Q: What does r2SCAN+D3(BJ) give for a vanadium substitutional on molybdenum in MoOCl4 in #79 (1 of 4 replaced)?
A: The lattice constant a is 8.358 angstrom, the c-axis length is 4.032 angstrom, the average nearest-neighbor distance at the doped site is 1.583 angstrom and the change in cell volume per atom is 0.582 %.

Task: estimate the r2SCAN+U+rVV10 result for sodium copper bromide (Na2CuBr4) in #12.
Answer: E_hull 40 meV/atom and calculated density 3.76 g/cm^3

Q: What does r²SCAN give for Zr2TiRh3 in Immm?
A: The Ti–Rh nearest-neighbor distance is 2.59 angstrom and the Zr–Rh nearest-neighbor distance is 2.74 angstrom.

Q: What does DFT-LDA give for barium copper aluminum silicide (BaCuAlSi2) in #119 (+1.6% [001] uniaxial strain, lateral dimensions fixed)?
A: The lowest optical phonon frequency at Γ (imaginary shown as negative) is 34.39 1/cm.

Task: estimate the r2SCAN+U+rVV10 result for manganese uranium chloride (MnUCl6) in #163.
Answer: magnetization 0.37 T

Task: estimate the GGA-PBEsol result for ordered CuAlTe1.5Se0.5 in #5 (remark: doubtful).
Answer: ⟨ε∞⟩ 9.853 and directionally averaged long-wavelength refractive index 3.139

Task: estimate the r2SCAN+U+rVV10 result for nickel cobalt oxide (NiCo3O8) in #166.
Answer: gravimetric heat capacity at constant volume (298 K) 0.544 J/g·K

Task: estimate the r2SCAN0 result for magnesium mercury sulfide (MgHg2S3) in #9.
Answer: strong-absorption edge at α = 10 × 10⁴ cm⁻¹ 2.772 eV, reflectance R at λ = 589 nm 18.25 %, 589 nm refractive index 2.492, absorption index k at 589 nm 0.000, 193 nm refractive index 2.144 and absorption index k at 193 nm 1.096

Q: What does r²SCAN give for LaPt2GeSb in P21/m?
A: The Fermi-level DOS projected onto Sb 5p orbitals (per eV per Sb atom) is 0.34.

Q: What does r²SCAN give for pseudowollastonite-type SrSiO3?
A: The high-frequency dielectric constant ε∞ (r2SCAN) is 2.64.

Q: What does r²SCAN give for the Sc-Ti-Ir compound ScTiIr2 in #123?
A: The average imaginary part of the interband relative permittivity (800–2500 nm) is 27.

Q: What does r²SCAN give for Cu2FeSnS4 in I-42m?
A: The root mean square atomic displacement (S, ∥ c, 298 K) is 0.094 angstrom and the r.m.s. amplitude of thermal vibration of S transverse to the c-axis at T = 298 K is 0.099 angstrom.

Task: estimate the GGA-PBEsol result for ScAlTe2 in P-6m2 (2 + 2 superlattice).
Answer: V/N 25 Å3/atom

Q: What does r²SCAN give for the La-Co-Cu compound La4CoCu2 in #12 (remark: metallic, and in good metals electrons carry most of the heat)?
A: The Pugh ratio (K/G) is 4.03, the speed of sound (longitudinal) is 2.86 km/s, the transverse elastic wave velocity vt is 1.24 km/s, the average sound velocity is 1.40 km/s, the Debye temperature θD is 138 K and the minimum lattice contribution to the thermal conductivity is 0.33 W m-1 K-1.

Q: What does r²SCAN give for the Sr-Hg-Cd compound SrHg4Cd in #174?
A: The √⟨v_F²⟩ is 7.26 10⁵ m/s, the ħω_p,a is 3.58 eV, the intraband plasma frequency for b-axis polarisation is 3.58 eV and the plasma frequency ωp along c is 5.57 eV.

Task: estimate the r²SCAN result for calcium zinc oxide (CaZnO2) in #33.
Answer: effective mass of electrons 0.39 m_0